Computed values

rhombohedral LaAlO₃, complex of La-site Ca and O-site N (Ca(La)–N(O)) by r2SCAN (remark: the host may rearrange around Ca_La–N_O(+1); the host may rearrange around N_O(+2)) -> binding energy (positive if bound) for (Ca(La)–N(O))⁺ formed from Ca(La)⁻ + N(O)²⁺ 0.85 eV
La2PtCu (Pmc21) by r2SCAN -> Fermi-level DOS including spin-orbit effects 0.84 per eV per atom, cohesive energy with SOC 4.90 eV per atom